Simulation summary

[r²SCAN] Pd3AgAu2 [Cmmm]: Vzz(Ag) = -0.67 ×10²¹ V/m², EFG asymmetry (Ag) = 0.22
[r2SCAN + SOC] scandium cobalt arsenide (ScCo2As2) [P4/nmm]: total spin magnetisation (μ₀M_spin) = 0.12 T
[r2SCAN+rVV10] HgZnSe2 [Pmn21]: m*h,a = 0.20 mₑ, hole effective mass along c = 0.93 mₑ, m*h,b = 13 mₑ
[r²SCAN] ZrPd6Au intermetallic [P4/mmm]: Vzz(Zr) = -4.03 ×10²¹ V/m², EFG asymmetry (Zr) = 0.00, absolute value of eQV_zz/h at the zirconium nucleus = 17.2 MHz, Zr NQR frequency ν_NQR (highest line) = 5.15 MHz
[r²SCAN] Rh4PtGa intermetallic [Cmmm]: Vzz(Ga) = 1.78 ×10²¹ V/m², EFG asymmetry (Ga) = 1, absolute value of eQV_zz/h at the gallium nucleus = 7.38 MHz, Ga NQR frequency ν_NQR (highest line) = 4.26 MHz
[r²SCAN] Cs2HgSn intermetallic [Cmcm]: net magnetization = 0.00 μ_B/atom
[r²SCAN] Mg3Ga9Al2 intermetallic [Immm]: Vzz(Al) = 0.80 ×10²¹ V/m², EFG asymmetry (Al) = 0.36, absolute value of eQV_zz/h at the aluminum nucleus = 2.82 MHz, Al NQR frequency ν_NQR (highest line) = 0.827 MHz
[r²SCAN] Y3Mg3AgZn2 [P-62m]: small-sphere absorption in water over the 400–700 nm range = 23 μm²/μm³, small-sphere absorption in water over the 700–1350 nm range = 5.5 μm²/μm³
[r2SCAN+U] strontium manganese fluoride (SrMn4F12) [Im-3m]: volume per atom = 15.1 Å³/atom
[PET-OMat-S+D3(BJ) (machine-learned potential)] indium aluminum antimonide (In2Al5Sb7) [I-4m2]: minimum optical phonon frequency ω_min at the Γ point (imaginary modes negative) = 32.49 cm^-1, average lattice thermal conductivity at 300 K = 10.64 W/m·K, phonon thermal conductivity κph in the plane normal to c at 300 K = 12.69 W/m·K, mean κ_lat of the monoisotopic crystal at T = 300 K = 10.70 W/m·K
[r²SCAN] YZnSn2 intermetallic [P4/nmm]: DOS at the Fermi level (SOC included) = 0.39 per eV per atom
[r²SCAN] Ge3Sb4O12 [I-43d]: volume per atom = 15.5 Å³/atom
[r2SCAN+rVV10 and r2SCAN] barium lanthanum selenide (BaLa2Se4) [I-42d]: maximum TSM electromechanical coupling k² = 1.9 %, max. e31,f (clamped film) = 0.39 C/m², maximum piezoelectric energy-harvesting figure of merit (FOM) = 0.85 GPa
[r²SCAN] magnesium cadmium aluminum oxide (MgCdAl4O8) [F-43m]: CBM effective mass = 0.37 mₑ
[GGA-PBEsol] iron indium boride (Fe3In2B2) [Cmmm], no spin: mean density of states in a window of roughly ±0.4 eV centred on EF = 1.183 states/eV per atom, relative energy vs. the run started from ferromagnetic order = 114.7 meV per Fe atom
[HSE06] BaSiF6 [Fm-3m]: calculated bandgap = 9.07 eV